Cu₂KPSe₄ (No. 23)
functional: PBEsol
unit cell volume (Z = 2): 384.8 Å³

In₂AlGa₃Li₂ (No. 71)
functional: PBEsol
conventional cell volume (16 atoms): 294.6 Å³
volume per atom: 18.42 Å³